Simulation summary

r2SCAN+rVV10 gives a two-layer FePS3 slab a normal stiffness Kn of 57.3 GPa/nm, a tangential interface stiffness (Kt) of 13.2 GPa/nm and a vertical gap between the layers' outermost atomic centres of 3.268 Å.